Crystal & Symmetry & System & Method & Result \\
\hline
Nb2VC3 & P-3m1 & - & HSE06 hybrid DFT & lowest optical-branch frequency at the BZ center (negative for an imaginary mode) 137.1 cm⁻¹ \\
WRu3Al2 & P4/mmm & +2% equibiaxial strain in (100) & r2SCAN meta-GGA & lowest optical-branch frequency at the BZ center (negative for an imaginary mode) 104.6 cm⁻¹ \\
KRbLaYTe4 & P2/m & -0.8% equibiaxial strain in (001) & HSE06 hybrid DFT & lowest optical-branch frequency at the BZ center (negative for an imaginary mode) 47.04 cm⁻¹ \\
chalcopyrite CuTlTe2 & - & -0.5% equibiaxial strain in (001) & r2SCAN meta-GGA & lowest optical-branch frequency at the BZ center (negative for an imaginary mode) 37.71 cm⁻¹ \\
ZrTiSi & I4/mmm & - & DFT (PBEsol) & lowest optical-branch frequency at the BZ center (negative for an imaginary mode) 139.5 cm⁻¹; phonon-induced electrical resistivity parallel to the basal plane at room temperature 30.59 μΩ·cm; phonon-limited resistivity along the c axis at room temperature 31.60 μΩ·cm; electron-phonon coupling strength λ 0.432; electron mean free path at room temperature 4.025 nm \\
Cd3SbI3 & Pm & - & PET-OMat-S (machine-learned potential) & lowest optical-branch frequency at the BZ center (negative for an imaginary mode) 21.07 cm⁻¹ \\
BaSr2MgO & P4/mmm & - & DFT-LDA & lowest optical-branch frequency at the BZ center (negative for an imaginary mode) 52.99 cm⁻¹ \\
NaAlAsH & P63mc & P = 12 GPa & HSE06 hybrid DFT & lowest optical-branch frequency at the BZ center (negative for an imaginary mode) 92.11 cm⁻¹ \\